DFT results

We ran DFT-r2SCAN on a dilute solid solution of antimony in orthorhombic tantalum tungsten antimonide (Ta$_{24}$W$_7$Sb) (space group Fmmm) and found that its dopant solution energy is 0.08 eV, its dopant solution enthalpy ΔH$_{sol}$ at the solid solubility limit is 0.99 eV and its dopant relaxation volume is 4.8 Å3.